## Ca6HfO8 (Fm-3m)
r2SCAN results
average linear coefficient of thermal expansion (CTE) at 100 K: 4.4 ×10⁻⁶ K⁻¹
average linear coefficient of thermal expansion (CTE) at 200 K: 9.2 ×10⁻⁶ K⁻¹
average linear coefficient of thermal expansion (CTE) at room temperature: 11.1 ×10⁻⁶ K⁻¹
average linear coefficient of thermal expansion (CTE) at 400 K: 11.9 ×10⁻⁶ K⁻¹
average linear coefficient of thermal expansion (CTE) at 500 K: 12.3 ×10⁻⁶ K⁻¹
average linear coefficient of thermal expansion (CTE) at 700 K: 12.6 ×10⁻⁶ K⁻¹